Compound  Symmetry  Case  Method  Result
Y3As2Te  P-3m1, #164  -  the Boltzmann equation for a metal (on r²SCAN's electron-phonon coupling, with PBEsol's spin-orbit correction)  r2SCAN electron mean free path at 300 K, including any spin-orbit correction 15.3 nm; intrinsic (phonon-limited) resistivity ρ_e-ph at T = 300 K (r²SCAN plus SOC correction, if any) 19.95 uOhm cm; r2SCAN resistivity of a square wire of width 8 nm at 300 K, including any spin-orbit correction 41.7 uOhm cm; Drude relaxation time at 300 K (r2SCAN, with any spin-orbit correction) 21.2 fs; resistivity anisotropy ρ_max/ρ_min (r2SCAN, with any spin-orbit correction) 2.98; lowest principal value of ρ_e-ph at 300 K from r2SCAN with any correction for spin-orbit interaction 15.53 uOhm cm
lutetium uranium oxide Lu3U2O10  C2/m, #12  -  r²SCAN+U shifted to the HSE06 gap  electronic contribution to the dielectric constant 6.44; Δn (long-wavelength limit) 0.673; Δn(589 nm) 0.516; direct-transition absorption onset at α = 1 × 10⁴ cm⁻¹ 1.76 eV; theoretical blueshift of the absorption onset from the bandgap 0.15 eV; direct-transition absorption onset at α = 10 × 10⁴ cm⁻¹ 1.77 eV
Sc3SbO7  Cmcm  -  r²SCAN  E_hull 59 meV per atom; E_coh 6.23 eV per atom; mass per unit volume 4.86 g/cm³; spin-orbit-corrected formation energy per atom -3.092 eV per atom
silver manganese chromium selenide AgMnCr4Se8  F-43m, #216  at 600 K  r²SCAN  phonon frequency at which cumulative κ_lat reaches 50% of the total 33 cm^-1; phonon frequency at which cumulative κ_lat reaches 90% of the total 96 cm^-1